- ZrHf2S6 (space group R-3), two-dimensional structure, 2 layers: PET-OMat-S+D3(BJ) (machine-learned potential) cleavage energy 0.4 J/m2
- 2H-lead(II) iodide, two-dimensional structure, 3 layers: PBE+D3(BJ) cleavage energy 0.2 J/m2